Calculated properties

We ran DFT (r2SCAN) on ordered Hf2.5Zr1.5N [Ibam] and found that its electric field gradient Vzz at N is -0.24 ×10²¹ V/m², its EFG asymmetry parameter η at the N site is 0.17, its size of the N NMR quadrupolar coupling CQ is 0.119 MHz and its highest-frequency N NQR line is 0.094 MHz.

We ran DFT (r2SCAN) on ZnMg31O32 [Pm-3m] and found that its electric field gradient Vzz at Zn is 0.00 ×10²¹ V/m².